crystal; symmetry; theory; magnetization M [Bohr magnetons per atom]
Sc6C2I11; P-1; r²SCAN+rVV10; 0.00
Ta4Fe5Ge; P4/mmm; PBEsol; 0.38
BaCeBS4; P21/m; r²SCAN; 0.00
Ni4PdN; C2/c; r²SCAN; 0.00
CdBeTe2; Pna21; HSE06+D3; 0.00
C10H5F4MnO2; P-1; r²SCAN+rVV10; 0.00
ThOs2P2; Pnma; r²SCAN; 0.00
Ru2O3; R-3c; r²SCAN; 0.00